Simulation summary

We ran r²SCAN+rVV10 on KAuO₂(001) (Pmmm) with a WS₂(0001) (P6₃/mmc) overlayer and found that its work of separation is 0.287 J m⁻², its shortest interatomic distance across the interface is 3.16 Å and its interface dipole barrier is 2.63 eV.
We ran r²SCAN+rVV10 on MgF₂(110) (P4₂/mnm) with an Ar(110) (Fm3̄m) overlayer and found that its work of separation is 0.0809 J m⁻², its shortest interatomic distance across the interface is 3.22 Å and its interface dipole barrier is -0.0863 eV.